Calculated properties

Formula & Symmetry & Method & Energy above the convex hull [meV/atom] & Density [g/cm^3] & SOC-corrected formation energy [eV atom⁻¹] \\
\hline
NiCuI₄ & C2, no. 5 & r2SCAN+U+rVV10 & 112 & 5.10 & -0.107 \\